Simulation summary

Lu₈B₁₈O₂₇Cl₂₄ [R3]
functional: r2SCAN+rVV10
unit-cell volume (hexagonal axes): 4114 Å³
number of atoms in the cell: 231

Bi₂NiSiS₆ [P1̄]
functional: r2SCAN+rVV10
unit-cell volume: 454.2 Å³
number of formula units Z: 2

WMoS₂Se₂ [Cm]
functional: r2SCAN+D3(BJ)
unit cell volume: 229.2 Å³
number of formula units Z: 2

Na₃IBr₂ [Immm]
functional: r2SCAN+rVV10
conventional cell volume: 336.7 Å³
number of atoms in the cell: 12